Simulation summary

Crystal & Space group & Method & ρλ along the worst axis [×10⁻¹⁶ Ω m²] & Charge-current spin polarization P$_{j}$ [%] \\
\hline
Ag$_{2}$ScY$_{2}$ & P4/mbm & r2SCAN & 24.7 & -7 \\